lithium oxide (Li₂O) [Fm-3m, No. 225]
functional: r²SCAN
Debye mean of the sound speeds: 6.62 km/s
highest sound speed in any direction: 10.27 km/s
lowest sound speed in any direction: 5.54 km/s
acoustic impedance of a polycrystal: 19.8 MRayl
least lattice thermal conductivity at 300 K by Cahill's model: 1.84 W/(m K)